Computed values

trigonal Pt2Ga2Al (P-3m1); r2SCAN; states at Fermi level with spin-orbit coupling 0.18 per eV per atom
tetragonal SrAg2Si2 (P4/nmm); r2SCAN; mean Bader basin volume (Sr) 18.5 Å³; mean Bader basin volume (Ag) 21.5 Å³; mean Bader basin volume (Si) 20.4 Å³
Ba2ZnRhO6 (Fm-3m), at 300 K; r2SCAN; cubic forces at classical thermal displacements percent of harmonic 20; four phonon percent of heat carrying phonons scattering 14; tunnelling percent of conductivity 9
monoclinic Pt2Bi2Te (P21/m); r²SCAN+rVV10; mean Bader charge (Pt) -0.70 e; mean Bader charge (Bi) 0.66 e; mean Bader charge (Te) 0.07 e
cubic CeCr2Al20 (Fd-3m); r2SCAN; formation energy -0.17 eV/atom
langasite-type STGS; r2SCAN; cohesive energy 6.01 eV per atom
orthorhombic CaMnN2 (Pnma); r2SCAN; states at the Fermi level per eV per atom of its element (Ca 3d) 0.076; states at the Fermi level per eV per atom of its element (Mn 3d) 0.60; states at the Fermi level per eV per atom of its element (N 2p) 0.19
Ir on BP(110); r2SCAN; interface energy 1.11 J/m²
monoclinic K2U2PuTe6 (C2/m); r²SCAN+rVV10; magnetic moment 0.91 μB/atom
CaS(100) (Fm-3m) covered by TaB2(10-12) (P6/mmm); r²SCAN+rVV10 with HSE06 band edges (remark: this method failed a lab check: a barrier's change between two metals on one substrate); electron barrier 0.61 eV; hole barrier 2.78 eV
Sc2CoNi (Fm-3m); r2SCAN; mean Bader basin volume (Sc) 10.8 Å³; mean Bader basin volume (Co) 20.5 Å³; mean Bader basin volume (Ni) 20.9 Å³
hexagonal ZrMoN2 (P-6); HSE06 (remark: doubtful: it includes the strain energy of another functional's geometry); formation energy -1.06 eV/atom